First-principles data

MnZrO3 (R3c) | MS2 (remark: not the ground state) | total magnetic moment: 5.0 μB per formula unit
magnesium beryllium tin phosphide (MgBeSn2P4) (#82) | B3LYP | total magnetic moment: 0.00 μB per formula unit
cadmium vanadium oxide (Cd3V2O8) (#212) | r2SCAN+U | total spin moment: 0.00 μB/formula unit
intermetallic GdPt4In (#216) | rSCAN | magnetic moment: 7.09 μB per formula unit
Sr2SbI (R-3m) | r2SCAN meta-GGA | net magnetic moment: 0.00 μB per formula unit
intermetallic Zr2Pd2Sn (#136) | r2SCAN meta-GGA | total spin moment: 0.00 μB per formula unit
Mn3Au11 (C2/m) | DFT-LDA (remark: other calculations of this phase find no net moment) | total spin moment: 12.16 μB per formula unit
cesium iron iodide (CsFeI3) (#12) | optB86b-vdW+U (remark: another spin order may be lower) | net magnetic moment per f.u.: 4.0 μB
intermetallic HfZr5Ir3 (#69) | r2SCAN meta-GGA | net moment per formula unit: 0.00 μB
MgAl2SiN4 (#31) | r2SCAN meta-GGA | net magnetic moment per f.u.: 0.00 μB
CoCu (P-6m2) | vdW-DF | magnetic moment per formula unit: 1.57 μB
ilmenite-type CuVO3 (#148) | r2SCAN meta-GGA | magnetic moment: 0.00 μB/formula unit
chromium iron boride (Cr2Fe3B4) (#71) | r2SCAN meta-GGA | total spin moment per formula unit: 9.77 μB
KZnSb (P-6m2) | r2SCAN+rVV10 | net moment: 0.00 μB/formula unit
sodium nickel fluoride (NaNi2F6) (#5) | r2SCAN+rVV10 | magnetic moment: 0.00 μB per formula unit
silver hafnium niobium oxide (Ag8HfNb7O24) (#146) | r2SCAN meta-GGA (remark: the magnetic order is undecided) | total magnetic moment: 0.97 μB per formula unit